Computed values

Calculations on US4Cl (space group P-1) with r2SCAN+rVV10 yield a formation energy of -1.11 eV per atom. Calculations on SrZnBiH (space group P3m1) with HSE06 (remark: doubtful: it includes the strain energy of another functional's geometry) yield a formation energy of -0.58 eV per atom. Calculations on Au<sub>2</sub>PtIrLa<sub>4</sub> (space group P2/m) with r²SCAN yield a formation energy of -0.96 eV per atom. Calculations on SrMoS4 (space group I41/a) with PBEsol yield a formation energy of -0.93 eV per atom. Calculations on AuCa (space group Pnma) with r²SCAN yield a formation energy of -0.85 eV per atom. With r²SCAN, we obtain for U4Os7B6 (space group Im-3m) a formation energy of -0.23 eV per atom. Calculations on RhTa<sub>2</sub>Zr<sub>2</sub> (space group I4/mmm) with r2SCAN-L (remark: doubtful: it includes the strain energy of another functional's geometry) yield a formation energy of -0.31 eV per atom. With r2SCAN+U, we obtain for CrBiO<sub>3</sub> (space group Ima2) a formation energy of -1.85 eV per atom.